First-principles data

Q: What does r2SCAN+D3(BJ)+SOC give for Ga₆NP₄As (No. 146)?
A: The volume is 18.6 Å³/atom.

Q: What does r2SCAN+U give for NiRe₂O₈ (No. 198)?
A: The volume is 16.3 Å³/atom.